1. Mo₃Ti₂ (I4/mmm), spin-orbit: if heavy: r2SCAN with the coupling to phonons r2SCAN electronic specific heat coefficient γ, including any spin-orbit correction 34.31 mJ/(mol K²)